First-principles data

triclinic Ga₂AlZn₉ in P-1 was studied in r²SCAN, where its DOS within ~0.4 eV of E_F equals 0.263 states/eV per atom and its highest Γ-point phonon frequency of the simulation cell equals 286.6 1/cm.
TiTa2Ru5Al2 in P4/mmm was studied in WC, where its DOS within ~0.4 eV of E_F equals 0.429 states/eV per atom.
A neutral rhodium vacancy (V_Rh) (12-fold site) in hexagonal Rh₆SrSiAs₃ in P-6m2 (simulation box of 33 atoms) was studied in PBEsol, where its DOS within ~0.4 eV of E_F equals 0.451 states/eV per atom.
Within PBEsol, orthorhombic Pd₃BaGe in Imma is found to have a DOS within ~0.4 eV of E_F of 0.413 states/eV per atom.